We ran r²SCAN on K3AuSn4 (space group Pmmn) (at 300 K) and found that its lattice contribution to the thermal conductivity along a within one grain of size 100 nm is 0.32 W/(m K), its κ_L along b in a single 100 nm grain is 0.30 W/(m K) and its grain-interior phonon thermal conductivity parallel to c at 100 nm grain size is 0.87 W/(m K).